First-principles data

TaTiCAs in P-6m2 was studied in r²SCAN, where its formation energy relative to the convex hull equals 14 meV atom⁻¹, its E_coh per atom equals 6.67 eV per atom, its DOS at the Fermi level equals 0.21 per eV per atom, its bare Sommerfeld coefficient equals 1.96 mJ/(mol K²), its D_calc equals 9.59 g/cm^3 and its spin-orbit-corrected formation energy per atom equals -0.887 eV per atom. TiInAgTe3 in P21/m was studied in r2SCAN+rVV10, where its formation energy relative to the convex hull equals 88 meV atom⁻¹, its E_coh per atom equals 3.51 eV per atom, its DOS at the Fermi level equals 0.10 per eV per atom, its bare Sommerfeld coefficient equals 1.38 mJ/(mol K²), its D_calc equals 6.66 g/cm^3 and its spin-orbit-corrected formation energy per atom equals -0.467 eV per atom. Within r²SCAN, Zn7Pd3 in C2/m is found to have a formation energy relative to the convex hull of 21 meV atom⁻¹, an E_coh per atom of 2.66 eV per atom, a DOS at the Fermi level of 0.30 per eV per atom, a bare Sommerfeld coefficient of 7.0 mJ/(mol K²) and a D_calc of 9.25 g/cm^3. Within r2SCAN+rVV10, Bi4AuAg3Ba2 in P-4m2 is found to have a formation energy relative to the convex hull of 40 meV atom⁻¹, an E_coh per atom of 3.28 eV per atom, a DOS at the Fermi level of 0.34 per eV per atom, a bare Sommerfeld coefficient of 8.0 mJ/(mol K²), a D_calc of 9.43 g/cm^3 and a spin-orbit-corrected formation energy per atom of -0.463 eV per atom.